Computed values

crystal & symmetry & functional & remark & result \\
\hline
GaPd$_6$ & R-3m, #166 & DFT (r2SCAN) & elastically unstable & elastic constant (C11) 230 GPa; elastic constant (C12) 168 GPa; elastic constant (C13) 122 GPa; elastic constant (C33) 289 GPa; elastic constant (C44) 8.9 GPa; elastic constant (C14) 37.9 GPa \\
C24H16HgMn2N4S6Sb2 & P-1 & r2SCAN+rVV10 & - & elastic constant (C44) 8.5 GPa; elastic constant (C55) 6.5 GPa; elastic constant (C66) 10.9 GPa; elastic constant (C14) -2.3 GPa; elastic constant (C15) -1.7 GPa; elastic constant (C16) 3.0 GPa \\
In$_2$BiLaSe$_4$ & P2/m, #10 & r2SCAN+rVV10 & - & elastic constant (C46) 13.8 GPa \\
Y4IrAg3 & P4/mmm & DFT (r2SCAN) & - & elastic constant (C11) 119 GPa; elastic constant (C12) 70.4 GPa; elastic constant (C13) 65.7 GPa; elastic constant (C33) 111 GPa; elastic constant (C44) 36.4 GPa; elastic constant (C66) 33.6 GPa \\
In$_8$Sr & I4/mmm, #139 & DFT (r2SCAN) & - & elastic constant (C11) 57.8 GPa; elastic constant (C12) 23.9 GPa; elastic constant (C13) 35.9 GPa; elastic constant (C33) 39.4 GPa; elastic constant (C44) 12.0 GPa; elastic constant (C66) 1.4 GPa \\
BaSrNiWO6 & F-43m & r2SCAN+U & - & elastic constant (C11) 243 GPa; elastic constant (C12) 104 GPa; elastic constant (C44) 89.1 GPa \\
Ga$_6$RhRu$_5$ & Immm, #71 & DFT (r2SCAN) & - & elastic constant (C44) 117 GPa; elastic constant (C55) 84.9 GPa; elastic constant (C66) 115 GPa \\
VCoBiO$_5$ & P-1, #2 & r2SCAN+U & - & elastic constant (C44) 35.9 GPa; elastic constant (C55) 45.4 GPa; elastic constant (C66) 30.8 GPa; elastic constant (C14) 2.0 GPa; elastic constant (C15) -4.4 GPa; elastic constant (C16) 7.6 GPa \\
CuBaF$_6$ & P-1, #2 & DFT (r2SCAN) & - & elastic constant (C11) 90.9 GPa; elastic constant (C12) 33.6 GPa; elastic constant (C13) 26.5 GPa; elastic constant (C22) 56.8 GPa; elastic constant (C23) 43.4 GPa; elastic constant (C33) 75.3 GPa \\
Cu$_2$Al$_6$O$_{17}$B$_4$ & Cm, #8 & DFT (r2SCAN) & - & elastic constant (C44) 86.4 GPa; elastic constant (C55) 94.0 GPa; elastic constant (C66) 83.4 GPa; elastic constant (C15) -0.9 GPa; elastic constant (C25) -2.0 GPa; elastic constant (C35) -3.6 GPa \\
ZnSrB$_2$O$_5$ & C2, #5 & DFT (r2SCAN) & - & elastic constant (C11) 167 GPa; elastic constant (C12) 36.0 GPa; elastic constant (C13) 56.6 GPa; elastic constant (C22) 160 GPa; elastic constant (C23) 38.0 GPa; elastic constant (C33) 74.1 GPa \\
Hf2TiGa & P4/mmm & DFT (r2SCAN) & - & elastic constant (C11) 154 GPa; elastic constant (C12) 67.1 GPa; elastic constant (C13) 90.7 GPa; elastic constant (C33) 169 GPa; elastic constant (C44) 88.7 GPa; elastic constant (C66) 71.1 GPa \\